| Formula | Space group | Method | Formation enthalpy [eV/atom] |
|---|---|---|---|
| La4Cu3Ag | Pmm2 | r²SCAN | -0.2 |